When Ag2MgO4 (I4_1/a, tetragonal) is calculated with r2SCAN + SOC (remark: The undoped crystal's own electrons and holes change the coefficient by 10 μV/K or more up to 10¹⁸ per cm³ at 900 K, and the second set's often at heavier doping and lower temperature too. Those values hang on the gap, and on giving electrons and holes the same relaxation time. r2SCAN usually makes a gap too narrow; The holes are so heavy that they may hop rather than move in bands, which the calculation assumes), the intrinsic a-axis conductivity normalised by the relaxation time τ at 900 K is 0.0042 ×10¹⁸ per Ω m s and the c-axis electrical conductivity per relaxation time σ/τ of the undoped material at 900 K is 0.0030 ×10¹⁸ per Ω m s.
We ran r2SCAN + SOC on anti-Ruddlesden-Popper Sr4Sb2O and found that its intrinsic a-axis conductivity normalised by the relaxation time τ at 600 K is 6.6e-05 ×10¹⁸ per Ω m s, its intrinsic a-axis conductivity normalised by the relaxation time τ at 900 K is 0.0051 ×10¹⁸ per Ω m s, its c-axis electrical conductivity per relaxation time σ/τ of the undoped material at 600 K is 1.8e-05 ×10¹⁸ per Ω m s and its c-axis electrical conductivity per relaxation time σ/τ of the undoped material at 900 K is 0.0014 ×10¹⁸ per Ω m s.
We ran HSE06 + SOC on Ag2S3 (Fdd2) and found that its intrinsic a-axis conductivity normalised by the relaxation time τ at 900 K is 0.00024 ×10¹⁸ per Ω m s, its intrinsic σ/τ along b at 900 K is 0.00014 ×10¹⁸ per Ω m s and its c-axis electrical conductivity per relaxation time σ/τ of the undoped material at 900 K is 0.00011 ×10¹⁸ per Ω m s.
We ran r2SCAN + SOC on ZnGeAsP (Cc) and found that its σ/τ (undoped, 600 K) is 0.00010 ×10¹⁸ per Ω m s and its σ/τ (undoped, 900 K) is 0.0092 ×10¹⁸ per Ω m s.
When BaLaAuTe3 (Cmcm, orthorhombic) is calculated with HSE06 + SOC, the intrinsic a-axis conductivity normalised by the relaxation time τ at 600 K is 7.3e-05 ×10¹⁸ per Ω m s, the intrinsic a-axis conductivity normalised by the relaxation time τ at 900 K is 0.0057 ×10¹⁸ per Ω m s, the intrinsic σ/τ along b at 600 K is 2.8e-05 ×10¹⁸ per Ω m s, the intrinsic σ/τ along b at 900 K is 0.0024 ×10¹⁸ per Ω m s, the c-axis electrical conductivity per relaxation time σ/τ of the undoped material at 600 K is 3.4e-05 ×10¹⁸ per Ω m s and the c-axis electrical conductivity per relaxation time σ/τ of the undoped material at 900 K is 0.0028 ×10¹⁸ per Ω m s.
When Ag2MgSnS4 (P-42m, tetragonal) is calculated with r2SCAN + SOC (remark: The undoped crystal's own electrons and holes change the coefficient by 10 μV/K or more up to 10¹⁹ per cm³ at 900 K, and the second set's often at heavier doping and lower temperature too. Those values hang on the gap, and on giving electrons and holes the same relaxation time. r2SCAN usually makes a gap too narrow. HSE06 gives these bands a gap of 1.58 eV), the intrinsic a-axis conductivity normalised by the relaxation time τ at 600 K is 0.00087 ×10¹⁸ per Ω m s, the intrinsic a-axis conductivity normalised by the relaxation time τ at 900 K is 0.035 ×10¹⁸ per Ω m s, the c-axis electrical conductivity per relaxation time σ/τ of the undoped material at 600 K is 0.00071 ×10¹⁸ per Ω m s and the c-axis electrical conductivity per relaxation time σ/τ of the undoped material at 900 K is 0.029 ×10¹⁸ per Ω m s.
We ran r2SCAN + SOC on KTlO2 (R-3m, rhombohedral) (remark: The undoped crystal's own electrons and holes change the coefficient by 10 μV/K or more up to 10¹⁸ per cm³ at 900 K, and the second set's often at heavier doping and lower temperature too. Those values hang on the gap, and on giving electrons and holes the same relaxation time. r2SCAN usually makes a gap too narrow. HSE06 gives these bands a gap of 2.04 eV) and found that its σ/τ (undoped, 900 K) is 0.0065 ×10¹⁸ per Ω m s.
When PtSi3As2 (P1, triclinic) is calculated with r2SCAN + SOC (remark: The undoped crystal's own electrons and holes change the coefficient by 10 μV/K or more up to 10¹⁸ per cm³ at 600 K and up to 10¹⁹ at 900 K, and the second set's often at heavier doping and lower temperature too. Those values, of which some even have their sign reversed, hang on the gap, and on giving electrons and holes the same relaxation time. r2SCAN usually makes a gap too narrow. HSE06 gives these bands a gap of 0.76 eV), the relaxation-time-normalized electrical conductivity of the undoped crystal along its most conductive axis at 300 K is 0.00015 ×10¹⁸ per Ω m s, the relaxation-time-normalized electrical conductivity of the undoped crystal along its most conductive axis at 600 K is 0.068 ×10¹⁸ per Ω m s, the relaxation-time-normalized electrical conductivity of the undoped crystal along its most conductive axis at 900 K is 0.70 ×10¹⁸ per Ω m s, the undoped electrical conductivity normalised by relaxation time τ (second principal axis, 300 K) is 0.00011 ×10¹⁸ per Ω m s, the undoped electrical conductivity normalised by relaxation time τ (second principal axis, 600 K) is 0.047 ×10¹⁸ per Ω m s and the undoped electrical conductivity normalised by relaxation time τ (second principal axis, 900 K) is 0.47 ×10¹⁸ per Ω m s.
We ran r2SCAN + SOC on ScZn3P3 (P6_3/mmc, hexagonal) (remark: The undoped crystal's own electrons and holes change the coefficient by 10 μV/K or more up to 10¹⁹ per cm³ at 600 K and up to 10²⁰ at 900 K, and the second set's often at heavier doping and lower temperature too. Those values hang on the gap, and on giving electrons and holes the same relaxation time. r2SCAN usually makes a gap too narrow) and found that its intrinsic a-axis conductivity normalised by the relaxation time τ at 300 K is 0.014 ×10¹⁸ per Ω m s, its intrinsic a-axis conductivity normalised by the relaxation time τ at 600 K is 0.76 ×10¹⁸ per Ω m s and its intrinsic a-axis conductivity normalised by the relaxation time τ at 900 K is 3.4 ×10¹⁸ per Ω m s.
We ran HSE06 + SOC on Rb3Au7 (Cmmm, orthorhombic) and found that its c-axis electrical conductivity per relaxation time σ/τ of the undoped material at 300 K is 370 ×10¹⁸ per Ω m s, its c-axis electrical conductivity per relaxation time σ/τ of the undoped material at 600 K is 370 ×10¹⁸ per Ω m s and its c-axis electrical conductivity per relaxation time σ/τ of the undoped material at 900 K is 360 ×10¹⁸ per Ω m s.
We ran HSE06 + SOC on WMoTe4 (Cmm2) and found that its intrinsic a-axis conductivity normalised by the relaxation time τ at 600 K is 0.00028 ×10¹⁸ per Ω m s, its intrinsic a-axis conductivity normalised by the relaxation time τ at 900 K is 0.017 ×10¹⁸ per Ω m s, its intrinsic σ/τ along b at 600 K is 0.00012 ×10¹⁸ per Ω m s, its intrinsic σ/τ along b at 900 K is 0.0075 ×10¹⁸ per Ω m s, its c-axis electrical conductivity per relaxation time σ/τ of the undoped material at 600 K is 0.00034 ×10¹⁸ per Ω m s and its c-axis electrical conductivity per relaxation time σ/τ of the undoped material at 900 K is 0.021 ×10¹⁸ per Ω m s.
We ran r2SCAN + SOC on CuAuTeSe3 (P2_1/m, monoclinic) (remark: The undoped crystal's own electrons and holes change the coefficient by 10 μV/K or more up to 10¹⁹ per cm³ at 300 K, up to 10²⁰ at 600 K and up to 10²⁰ at 900 K, and the second set's often at heavier doping and lower temperature too. Those values, of which some even have their sign reversed, hang on the gap, and on giving electrons and holes the same relaxation time. r2SCAN usually makes a gap too narrow. HSE06 gives these bands a gap of 0.37 eV) and found that its undoped electrical conductivity over relaxation time along the third principal axis at 300 K is 0.49 ×10¹⁸ per Ω m s, its undoped electrical conductivity over relaxation time along the third principal axis at 600 K is 1.9 ×10¹⁸ per Ω m s and its undoped electrical conductivity over relaxation time along the third principal axis at 900 K is 3.6 ×10¹⁸ per Ω m s.
When CaAg2V4O12 (P4/nbm, tetragonal) is calculated with r2SCAN + SOC (remark: The holes are so heavy that they may hop rather than move in bands, which the calculation assumes), the c-axis electrical conductivity per relaxation time σ/τ of the undoped material at 900 K is 2.4e-05 ×10¹⁸ per Ω m s.
We ran HSE06 + SOC on Pt5AlP (P4/mmm, tetragonal) and found that its σ/τ (undoped, 300 K) is 190 ×10¹⁸ per Ω m s, its σ/τ (undoped, 600 K) is 190 ×10¹⁸ per Ω m s and its σ/τ (undoped, 900 K) is 200 ×10¹⁸ per Ω m s.
We ran r2SCAN + SOC on InGa2As3 (Cc, monoclinic) (remark: The undoped crystal's own electrons and holes change the coefficient by 10 μV/K or more up to 10¹⁸ per cm³ at 900 K, and the second set's often at heavier doping and lower temperature too. Those values hang on the gap, and on giving electrons and holes the same relaxation time. r2SCAN usually makes a gap too narrow. HSE06 gives these bands a gap of 0.91 eV) and found that its undoped electrical conductivity over relaxation time along the third principal axis at 300 K is 1.9e-05 ×10¹⁸ per Ω m s, its undoped electrical conductivity over relaxation time along the third principal axis at 600 K is 0.013 ×10¹⁸ per Ω m s and its undoped electrical conductivity over relaxation time along the third principal axis at 900 K is 0.14 ×10¹⁸ per Ω m s.
When Ga4AlSb5 (R3m, rhombohedral) is calculated with HSE06 + SOC, the σ/τ (undoped, 600 K) is 0.0017 ×10¹⁸ per Ω m s and the σ/τ (undoped, 900 K) is 0.043 ×10¹⁸ per Ω m s.